First-principles data

When ZrVS4 [C2/m] is calculated with r²SCAN + spin-orbit coupling, the m_orb(V) for M ∥ b is -0.023 Bohr magnetons.
When Rh2MnAl [Fm-3m] is calculated with r²SCAN + spin-orbit coupling, the Rh orbital moment for magnetization along [1 1 −1] is -0.005 Bohr magnetons and the Rh orbital moment for magnetization along [1 −1 0] is 0.002 Bohr magnetons.
We ran r²SCAN + spin-orbit coupling on VNiRhZn [P4mm] and found that its V orbital magnetic moment (spin quantization axis along c) is 0.003 Bohr magnetons, its Rh orbital magnetic moment (spin quantization axis along c) is -0.010 Bohr magnetons and its mL(Ni) with spins along the a direction is 0.031 Bohr magnetons.
We ran r²SCAN + spin-orbit coupling on ZrFe4Ag [F-43m] and found that its mL(Zr) with spins along the a direction is -0.019 Bohr magnetons, its mL(Fe) with spins along the a direction is 0.037 Bohr magnetons and its mL(Ag) with spins along the a direction is -0.012 Bohr magnetons.